Calculated properties

crystal, space group, theory, result
Li2YLuPt2Ge2, P-4m2, HSE06, unit cell volume (Z = 1) 134.4 Å³
Ba4K5Nb8O30Ru2, P4/m, r2SCAN, cell volume V (49 atoms) 645.8 Å³
Fe2PdRu, Pmmm, PET-OMat-S (machine-learned potential), unit-cell volume (Z = 1) 52.51 Å³
O8Si3Zr, R3m, WC, unit cell volume (hexagonal axes) 727.2 Å³; number of atoms in the cell 36
columbite calcium metaniobate, -, PBEsol, volume of the unit cell (Z = 4) 447.1 Å³; volume per atom 12.42 Å³
SSbSe2Zn, P-3m1, r²SCAN+rVV10, cell volume (Z = 2) 244.5 Å³
AgO5PZr, C2/c, r2SCAN, unit cell volume 425.8 Å³; number of formula units Z 4
MgPd5Cd2, I4/mmm, LDA, unit-cell volume 244.9 Å³; number of formula units Z 2; volume per atom 15.31 Å³
AlNaO8Ti3, Cm, r2SCAN, unit cell volume 279.2 Å³; number of formula units Z 2; volume per atom 10.74 Å³
HgSnSr, P63mc, r2SCAN, unit cell volume 175.5 Å³; number of atoms in the cell 6
CdPb3Te4, Imma, LDA, unit cell volume (32 atoms) 983.1 Å³; volume per atom 30.72 Å³
C2TaW, C2/m, r2SCAN, unit cell volume 259.6 Å³; number of atoms in the cell 24; volume per atom 10.82 Å³
CV3, Cmcm, PET-OMat-S (machine-learned potential), unit cell volume 174.6 Å³; number of atoms in the cell 16; volume per atom 10.91 Å³
Ba2In2O5, C2/m, PBEsol, conventional cell volume (Z = 2) 303.7 Å³; volume per atom 16.87 Å³
Ta7Co, Im-3m, HSE06, volume of the conventional unit cell 272.4 Å³; number of atoms in the cell 16
SSiZr3, Cmcm, r2SCAN, cell volume V 388.1 Å³; number of formula units Z 4; volume per atom 19.40 Å³